cubic ZrTiMoCu (F-43m); PBEsol; unit cell volume (Z = 4): 256.0 Å³
Mg8CdZn3Te12 (P1); r2SCAN+rVV10; unit cell volume: 770.6 Å³; number of atoms in the cell: 24
monoclinic Ba3V4O13 (C2/c); r2SCANh; unit cell volume (Z = 4): 1344 Å³
trigonal IrAg2CuAl4 (P3m1); HSE06; unit cell volume: 126.6 Å³; number of atoms in the cell: 8; volume per atom: 15.82 Å³
hexagonal BaYZn2Ge2 (P63/mmc); r2SCAN; unit cell volume: 283.4 Å³; number of formula units Z: 2; volume per atom: 23.62 Å³
FePSe (P21212); r2SCAN; unit cell volume (Z = 4): 174.5 Å³
BiAlO3 (R3m); PBE+D3(BJ); unit cell volume (hexagonal axes, Z = 3): 167.8 Å³
Zr5Sn4 (P63/mcm); r2SCAN; unit cell volume (18 atoms): 401.9 Å³
orthorhombic Ti3Ge (Cmcm); optB88-vdW; unit cell volume (Z = 4): 256.9 Å³
MnBO3 (R-3c); LDA; unit cell volume (hexagonal axes): 254.6 Å³; number of formula units Z: 6
tetragonal MgFeO2 (P4/mmm); r2SCAN; unit cell volume (4 atoms): 38.27 Å³
hexagonal NaMgSb (P63mc); r2SCAN; unit cell volume: 154.7 Å³; number of formula units Z: 2
C15 ScAl2; SevenNet-0 (machine-learned potential); unit cell volume: 436.8 Å³; number of formula units Z: 8; volume per atom: 18.20 Å³
LiNi2P2 (I4/mmm); PBEsol; unit cell volume: 126.4 Å³; number of formula units Z: 2
LiSrC2N (P1); r2SCAN; unit cell volume (5 atoms): 72.60 Å³
ZrTa2TiB4 (Pmm2); PET-MAD-S 1.6 (machine-learned potential); unit cell volume (8 atoms): 92.74 Å³